{"compound": "La₃Ni₂N₃P₂", "space_group": "I4/mmm, no. 139", "method": "GGA-PBEsol", "cell volume V (20 atoms) [Å³]": 301.9, "volume per atom [Å³]": 15.09}
{"compound": "PuCo₂", "space_group": "Fd3̄m, no. 227", "method": "r²SCAN", "remark": "doubtful", "conventional cell volume (Z = 8) [Å³]": 351.7, "volume per atom [Å³]": 14.66}
{"compound": "CaZnOS", "space_group": "P63mc", "method": "optB88-vdW", "volume of the unit cell (8 atoms) [Å³]": 139.4}
{"compound": "AlNbMoO₇", "space_group": "P4₁, no. 76", "method": "r²SCAN+rVV10", "unit cell volume (80 atoms) [Å³]": 912.8}